Computed values

a-Zr₃₃.₃₃O₆₆.₆₇, selenium substituting for oxygen (Se_O), mean over sites by HSE06 (remark: this method missed its lab check; a learned potential made the glass; only 3 of 6 sites gave a value) → vertical level above valence band (charge -1 to 0) 3.61 eV, vertical level below conduction band (charge -1 to 0) 1.65 eV
glassy In<sub>0.1429</sub>Ga<sub>0.1429</sub>Zn<sub>0.1429</sub>O<sub>0.5714</sub>, tellurium-on-gallium substitution, averaged over sites by HSE06 (remark: this method missed its lab check; a learned potential made the glass; only 3 of 6 sites gave a value) → vertical level above valence band (charge 0 to +1) 1.69 eV, vertical level below conduction band (charge 0 to +1) 1.06 eV
amorphous Al3O3N, interstitial N, mean over sites by HSE06 (remark: this method missed its lab check in oxides; a learned potential made the glass) → vertical level above valence band (charge -1 to 0) 0.72 eV, vertical level below conduction band (charge -1 to 0) 3.78 eV, vertical level above valence band (charge -2 to -1) 0.65 eV, vertical level below conduction band (charge -2 to -1) 4.04 eV, vertical level above valence band (charge -3 to -2) 1.31 eV, vertical level below conduction band (charge -3 to -2) 3.26 eV
a-Sn₃₃.₃₃O₆₆.₆₇, copper substituting for tin (Cu_Sn), mean over sites by HSE06 (remark: this method missed its lab check; a learned potential made the glass; only 3 of 6 sites gave a value; often inside a band) → vertical level above valence band (charge -3 to -2) 3.00 eV, vertical level below conduction band (charge -3 to -2) -0.72 eV
a-Al₄₀O₆₀, platinum substituting for aluminum (Pt_Al), mean over sites by HSE06 (remark: this method missed its lab check; a learned potential made the glass) → vertical level above valence band (charge +1 to 0) 3.78 eV, vertical level below conduction band (charge +1 to 0) 1.69 eV, vertical level above valence band (charge 0 to +1) 0.11 eV, vertical level below conduction band (charge 0 to +1) 5.36 eV, vertical level above valence band (charge 0 to -1) 4.11 eV, vertical level below conduction band (charge 0 to -1) 1.35 eV
amorphous GeO2, P on Ge's site, mean over sites by HSE06 (remark: this method missed its lab check; a learned potential made the glass; only 1 of 6 sites gave a value) → vertical level above valence band (charge -1 to 0) 2.19 eV, vertical level below conduction band (charge -1 to 0) 2.96 eV
a-Hf₁₂.₅Al₂₅O₆₂.₅, tin substituting for hafnium (Sn_Hf), mean over sites by HSE06 (remark: this method missed its lab check; a learned potential made the glass) → vertical level above valence band (charge -2 to -1) 2.01 eV, vertical level below conduction band (charge -2 to -1) 3.72 eV
a-Al₂₅Si₁₂.₅O₆₂.₅, hafnium substituting for aluminum (Hf_Al), mean over sites by HSE06 (remark: this method missed its lab check; a learned potential made the glass; HSE06 spreads holes too much in silica; only 2 of 6 sites gave a value) → vertical level above valence band (charge +1 to 0) 5.39 eV, vertical level below conduction band (charge +1 to 0) 0.28 eV
a-Si₄₀N₄₀O₂₀, chlorine substituting for oxygen (Cl_O), mean over sites by HSE06 (remark: this method missed its lab check in oxides; a learned potential made the glass) → vertical level above valence band (charge 0 to +1) 0.90 eV, vertical level below conduction band (charge 0 to +1) 3.79 eV
amorphous TeO2, interstitial Ag, mean over sites by HSE06 (remark: this method missed its lab check; a learned potential made the glass) → vertical level above valence band (charge +2 to +1) 1.51 eV, vertical level below conduction band (charge +2 to +1) 2.43 eV, vertical level above valence band (charge 0 to +1) 1.02 eV, vertical level below conduction band (charge 0 to +1) 2.90 eV, vertical level above valence band (charge 0 to -1) 3.06 eV, vertical level below conduction band (charge 0 to -1) 0.86 eV
a-Sc₄₀O₆₀, zirconium substituting for scandium (Zr_Sc), mean over sites by HSE06 (remark: this method missed its lab check; a learned potential made the glass) → vertical level above valence band (charge 0 to +1) 3.61 eV, vertical level below conduction band (charge 0 to +1) 1.88 eV, vertical level above valence band (charge -1 to 0) 4.13 eV, vertical level below conduction band (charge -1 to 0) 1.36 eV
a-W₂₅O₇₅, interstitial titanium atom (Tiᵢ), mean over sites by HSE06 (remark: this method missed its lab check; a learned potential made the glass) → vertical level above valence band (charge +3 to +4) 1.19 eV, vertical level below conduction band (charge +3 to +4) 2.54 eV
amorphous TiO2, Os on Ti's site, mean over sites by HSE06 (remark: this method missed its lab check; a learned potential made the glass) → vertical level above valence band (charge +2 to +1) 2.94 eV, vertical level below conduction band (charge +2 to +1) 1.30 eV, vertical level above valence band (charge +1 to +2) 0.79 eV, vertical level below conduction band (charge +1 to +2) 3.45 eV, vertical level above valence band (charge +1 to 0) 3.45 eV, vertical level below conduction band (charge +1 to 0) 0.80 eV
amorphous Ta2O5, P on O's site, mean over sites by HSE06 (remark: this method missed its lab check; a learned potential made the glass) → vertical level above valence band (charge 0 to +1) 1.72 eV, vertical level below conduction band (charge 0 to +1) 3.16 eV, vertical level above valence band (charge 0 to -1) 4.25 eV, vertical level below conduction band (charge 0 to -1) 0.64 eV, vertical level above valence band (charge -1 to 0) 2.17 eV, vertical level below conduction band (charge -1 to 0) 2.72 eV
a-Nb₂₈.₅₇O₇₁.₄₃, interstitial copper atom (Cuᵢ), mean over sites by HSE06 (remark: this method missed its lab check; a learned potential made the glass; only 1 of 6 sites gave a value) → vertical level above valence band (charge 0 to +1) 2.87 eV, vertical level below conduction band (charge 0 to +1) 1.43 eV
a-Hf₁₈.₁₈Si₁₈.₁₈O₄₅.₄₅N₁₈.₁₈, silicon-on-oxygen antisite defect (Si_O), mean over sites by HSE06 (remark: this method missed its lab check in oxides; a learned potential made the glass; only 2 of 6 sites gave a value) → vertical level above valence band (charge 0 to -1) 4.34 eV, vertical level below conduction band (charge 0 to -1) -0.11 eV
a-Ga₄₀O₆₀, lanthanum substituting for gallium (La_Ga), mean over sites by HSE06 (remark: this method missed its lab check; a learned potential made the glass; only 3 of 6 sites gave a value) → vertical level above valence band (charge +1 to 0) 2.51 eV, vertical level below conduction band (charge +1 to 0) 1.24 eV